Sr2AsBr [R-3m], +2.4% biaxial strain in the (0001) plane by r2SCAN meta-GGA => ε⊥ (normal to the (0001) plane) -2.023 %
alpha-AgGaO2 [R-3m], (0001) in-plane biaxial strain of +0.75% by HSE06 hybrid DFT => ε⊥ (normal to the (0001) plane) -0.253 %
As2Ga2S3Te3 [R3m], (0001) in-plane biaxial strain of -1% by r2SCAN+rVV10 => ε⊥ (normal to the (0001) plane) 0.997 %
AgAuCl6 [P312], (0001) in-plane biaxial strain of +2.25% by HSE06 hybrid DFT => ε⊥ (normal to the (0001) plane) -1.514 %
BIn3N2P2 [P3m1], (0001) in-plane biaxial strain of -2.4% by r2SCAN meta-GGA => ε⊥ (normal to the (0001) plane) 1.217 %
As2Ga3In2Sb3 [R3m], (0001) in-plane biaxial strain of +0.8% by r2SCAN meta-GGA => ε⊥ (normal to the (0001) plane) -0.386 %